Calculated properties

## strontium bismuth oxide (Sr3Bi2O) (space group Pbam)
r2SCAN+rVV10 results
E_above_hull: 74 meV per atom
cohesion energy: 3.93 eV/atom
DOS(E_F): 0.05 per eV per atom
unrenormalized Sommerfeld coefficient γ_0: 0.72 mJ/(mol K²)
calculated density: 6.35 g/cm3
ΔE_f with SOC: -1.621 eV/atom

## MgTa3Fe8 intermetallic (space group R3m)
PBEsol+DMFT results
electronic specific-heat coefficient γ: 118.44 mJ/(mol K²)

## strontium manganese niobium oxide (Sr2MnNbO6) (space group I4/m)
r2SCAN results
E_above_hull: 7 meV per atom
cohesion energy: 5.99 eV/atom
DOS(E_F): 0.03 per eV per atom
unrenormalized Sommerfeld coefficient γ_0: 0.8 mJ/(mol K²)
calculated density: 5.58 g/cm3

## ZnBe2Te3 (space group Cc)
r2SCAN results
vib. entropy (50 K): 24.0 J/(mol K)
vib. entropy (100 K): 68.4 J/(mol K)
vib. entropy (200 K): 136.8 J/(mol K)
vib. entropy (298 K): 186.6 J/(mol K)
vib. entropy (600 K): 283.8 J/(mol K)
vib. entropy (1000 K): 358.8 J/(mol K)

## LaRhIr2B (space group P4/mmm)
r2SCAN results
E_above_hull: 101 meV per atom
cohesion energy: 6.57 eV/atom
DOS(E_F): 0.68 per eV per atom
unrenormalized Sommerfeld coefficient γ_0: 8.05 mJ/(mol K²)
calculated density: 13.49 g/cm3
ΔE_f with SOC: -0.586 eV/atom

## Sr2LaFe2O7 (space group I4/mmm)
r2SCAN+U results
E_above_hull: 7 meV per atom
DOS(E_F): 0.08 per eV per atom
unrenormalized Sommerfeld coefficient γ_0: 2.2 mJ/(mol K²)
calculated density: 5.85 g/cm3

## BaAg3Zn intermetallic (space group P6_3/mmc)
r2SCAN results
E_above_hull: 102 meV per atom
cohesion energy: 2.55 eV/atom
DOS(E_F): 0.40 per eV per atom
unrenormalized Sommerfeld coefficient γ_0: 4.75 mJ/(mol K²)
calculated density: 7.39 g/cm3

## indium gallium aluminum oxide (InGa2AlO6) (space group Pna2_1)
r2SCAN, harmonic, at constant volume results
harmonic phonon specific heat C_ph at 298 K using the r2SCAN functional: 181 J/(mol K)

## calcite-type BCrO3
r2SCAN+U results
vib. entropy (50 K): 1.0 J/(mol K)
vib. entropy (100 K): 6.5 J/(mol K)
vib. entropy (200 K): 29.5 J/(mol K)
vib. entropy (298 K): 54.5 J/(mol K)
vib. entropy (600 K): 117.5 J/(mol K)
vib. entropy (1000 K): 174.0 J/(mol K)

## BaIrB (space group P4/nmm)
r2SCAN+rVV10 results
E_above_hull: 23 meV per atom
cohesion energy: 5.86 eV/atom
DOS(E_F): 0.24 per eV per atom
unrenormalized Sommerfeld coefficient γ_0: 1.71 mJ/(mol K²)
calculated density: 7.60 g/cm3
ΔE_f with SOC: -0.461 eV/atom

## FeCuAl intermetallic (space group P4/nmm)
r2SCAN, harmonic results
band-edge frequency ratio f_upper/f_lower of the first phononic bandgap calculated with r2SCAN (1 if no gap exists): 1
zero-point energy (ZPE) calculated with r2SCAN: 39.9 meV per atom
S_vib(298 K, r2SCAN): 82.8 J/(mol K)

## ScRuSi (space group P-62m)
r2SCAN, quasi-harmonic to first order, at constant pressure, with the electrons' part, if any results
heat capacity at constant pressure at 300 K (r2SCAN): 67.2 J/(mol K)